Computed values

triclinic C$_{12}$H$_{12}$Cl$_2$CoN$_2$ (P-1) | r²SCAN+rVV10 | electric field gradient V$_{zz}$ at Co: -6.12 ×10²¹ V/m² | cobalt electric field gradient (EFG) asymmetry parameter: 0.43 | Co NQCC (absolute value): 62.1 MHz | frequency of the uppermost Co NQR line: 13.1 MHz